## KBa4Pb3 (space group I4/mcm)
the learned potential PET-MAD, at its own relaxed structure and not DFT's results
volume, as a learned potential alone relaxes it: 45.42 Å³ per atom
formation energy, as a learned potential alone relaxes it: -0.644 eV per atom
energy above rivals, as a learned potential alone relaxes it: 43 meV per atom

## LuNiGa6 (space group P4/mmm)
a learned potential, which relaxed it where DFT didn't results
volume, as a learned potential alone relaxes it: 17.08 Å³ per atom
formation energy, as a learned potential alone relaxes it: -0.356 eV per atom
energy above rivals, as a learned potential alone relaxes it: 73 meV per atom

## PbCu2O4 (space group I41/a)
a learned potential, which relaxed it where DFT didn't results
volume, as a learned potential alone relaxes it: 10.64 Å³ per atom
formation energy, as a learned potential alone relaxes it: -0.826 eV per atom
energy above rivals, as a learned potential alone relaxes it: 11 meV per atom

## BaAu2Si2 (space group I4/mmm)
a learned potential, which relaxed it where DFT didn't results
volume, as a learned potential alone relaxes it: 21.16 Å³ per atom
formation energy, as a learned potential alone relaxes it: -0.381 eV per atom
energy above rivals, as a learned potential alone relaxes it: 69 meV per atom

## Mg2PtH6 (space group Fm-3m)
the learned potential PET-MAD, at its own relaxed structure and not DFT's results
volume, as a learned potential alone relaxes it: 8.59 Å³ per atom
formation energy, as a learned potential alone relaxes it: -0.090 eV per atom
energy above rivals, as a learned potential alone relaxes it: 206 meV per atom

## Li4SnS4 (space group I41/amd)
a learned potential, which relaxed it where DFT didn't results
volume, as a learned potential alone relaxes it: 18.85 Å³ per atom
formation energy, as a learned potential alone relaxes it: -1.165 eV per atom
energy above rivals, as a learned potential alone relaxes it: 84 meV per atom

## V3Cr3BP2 (space group P-62m)
the learned potential PET-OMATPES, at its own relaxed structure and not DFT's results
volume, as a learned potential alone relaxes it: 11.09 Å³ per atom
formation energy, as a learned potential alone relaxes it: -0.694 eV per atom
energy above rivals, as a learned potential alone relaxes it: 6 meV per atom

## ZrBeC (space group P-6m2)
a learned potential, which relaxed it where DFT didn't results
volume, as a learned potential alone relaxes it: 10.25 Å³ per atom
formation energy, as a learned potential alone relaxes it: -0.707 eV per atom
energy above rivals, as a learned potential alone relaxes it: 19 meV per atom